VTa3C3Si (R3m) was studied in MACE-MPA-0 (machine-learned potential), where its formation enthalpy equals -0.45 eV atom⁻¹. Within HSE06, ZnSiO3 ilmenite is found to have a net spin moment of 0.00 Bohr magnetons per atom.